Q: What does r²SCAN give for KTaSi3O9 (#188)?
A: The E_f is -3.02 eV atom⁻¹.